DFT results

- AgSbO3 in Fd-3m: r2SCAN cohesive energy 3.91 eV per atom
- alpha-molybdenum trioxide in Pnma, orthorhombic: r2SCAN cohesive energy 5.58 eV per atom [experimental value: cohesive energy = 2136 kJ/mol (orthorhombic, atomization energy at 0 K)]